{"compound": "monoclinic CoNaSe3V", "space_group": "#11", "method": "r2SCAN", "unit cell volume [Å³]": 244.6, "number of atoms in the cell": 12}
{"compound": "tetragonal CsRb3S2", "space_group": "#115", "method": "LDA", "unit cell volume [Å³]": 221.4, "number of formula units Z": 1}
{"compound": "tetragonal GaMgPt2", "space_group": "#123", "method": "LAK", "unit cell volume (Z = 1) [Å³]": 62.18, "volume per atom [Å³]": 15.54}
{"compound": "γ′-AlCu3", "method": "PBEsol", "unit cell volume [Å³]": 95.85, "number of formula units Z": 2, "volume per atom [Å³]": 11.98}
{"compound": "triclinic Ag2BeSe3SiTe", "space_group": "#1", "method": "HSE06", "unit cell volume [Å³]": 189.7, "number of atoms in the cell": 8}
{"compound": "tetragonal Co2GaNb2Sb", "space_group": "#115", "method": "r2SCAN", "unit cell volume [Å³]": 98.22, "number of formula units Z": 1}
{"compound": "tetragonal PdPtZr4", "space_group": "#123", "method": "PET-OMat-S (machine-learned potential)", "unit cell volume [Å³]": 120.6, "number of formula units Z": 1, "volume per atom [Å³]": 20.09}
{"compound": "BaTa2Se6", "space_group": "P-31m", "method": "TPSS", "unit cell volume (9 atoms) [Å³]": 281.1, "volume per atom [Å³]": 31.23}
{"compound": "triclinic B2CaS6Si", "space_group": "#1", "method": "vdW-DF3-opt1", "unit cell volume (10 atoms) [Å³]": 177.1}
{"compound": "hexagonal At2HY", "space_group": "#194", "method": "r2SCAN+D3(BJ)", "unit cell volume [Å³]": 227.8, "number of formula units Z": 2, "volume per atom [Å³]": 28.48}
{"compound": "RhMo(OH)6", "space_group": "R3", "method": "r2SCAN+U+rVV10", "unit cell volume (hexagonal axes) [Å³]": 335.2, "number of atoms in the cell": 42}
{"compound": "monoclinic MgTe9", "space_group": "#5", "method": "r2SCAN+rVV10", "unit cell volume [Å³]": 663.2, "number of formula units Z": 2}
{"compound": "hexagonal S5SeZn6", "space_group": "#189", "method": "PET-OMat-S+D3(BJ) (machine-learned potential)", "unit cell volume [Å³]": 198.5, "number of formula units Z": 1}
{"compound": "Heusler Co2GaMn", "space_group": "#225", "method": "PBEsol", "unit cell volume (16 atoms) [Å³]": 180.9}
{"compound": "orthorhombic Ge3PbSi2", "space_group": "#44", "method": "SevenNet-0 (machine-learned potential)", "unit cell volume (Z = 2) [Å³]": 307.0}
{"compound": "cubic Ti3Zn", "space_group": "#223", "method": "PET-OMAD-S (machine-learned potential)", "unit cell volume [Å³]": 123.2, "number of atoms in the cell": 8}